We ran r2SCAN on BiAuAg₆ (P4/mmm) and found that its energy above hull is 62 meV/atom, its cohesive energy is 2.84 eV/atom, its states at Fermi level is 0.27 per eV per atom, its unenhanced Sommerfeld coefficient is 5.04 mJ/(mol K²), its density is 11.58 g/cm³ and its formation energy with spin-orbit coupling is 0.045 eV/atom.
We ran r2SCAN on CuPaGeO (P4/nmm) and found that its energy above hull is 0.0 meV/atom, its cohesive energy is 5.94 eV/atom, its states at Fermi level is 0.22 per eV per atom, its unenhanced Sommerfeld coefficient is 2.08 mJ/(mol K²), its density is 10.37 g/cm³ and its formation energy with spin-orbit coupling is -1.701 eV/atom.
When MnNiPd2 (I4/mmm) is calculated with r2SCAN, the energy above hull is 93 meV/atom, the cohesive energy is 4.27 eV/atom, the states at Fermi level is 0.80 per eV per atom, the unenhanced Sommerfeld coefficient is 7.60 mJ/(mol K²) and the density is 9.81 g/cm³.
When NiCrB₃ (Cmcm) is calculated with r2SCAN, the energy above hull is 6 meV/atom, the cohesive energy is 5.65 eV/atom, the states at Fermi level is 0.28 per eV per atom, the unenhanced Sommerfeld coefficient is 3.35 mJ/(mol K²) and the density is 6.08 g/cm³.